With r²SCAN+rVV10, we obtain for MoSb₂Se (P2₁/c, monoclinic) a net magnetic moment per formula unit of 0.00 μB.
Calculations on CsSnBr2Cl (Pnma) with r²SCAN+rVV10 yield a net magnetic moment per formula unit of 0.00 μB.
Calculations on Ti₄Nb₄Pt (Fmmm, orthorhombic) with r²SCAN yield a net magnetic moment per formula unit of 0.00 μB.
With r²SCAN, we obtain for Co₂Fe₅Pd₃ (P2/m, monoclinic) (remark: another spin order may be lower) a net magnetic moment per formula unit of 20.34 μB.
Calculations on Sc6Co2Sb (Immm) with r²SCAN yield a net magnetic moment per formula unit of 0.00 μB.
Calculations on VPtAl (P63/mmc) with vdW-DF-cx yield a net magnetic moment per formula unit of 0.00 μB.
Calculations on K₂InBi (Pbcm, orthorhombic) with r²SCAN+rVV10 yield a net magnetic moment per formula unit of 0.00 μB.
With r²SCAN+rVV10, we obtain for KC₃F (P3̄m1, trigonal) a net magnetic moment per formula unit of 0.00 μB.